Simulation summary

Within RPBE, the (001) monoclinic SnIr2TeS2 surface [P21] is found to have a DFT (RPBE) adsorption energy for C* of 3.37 eV.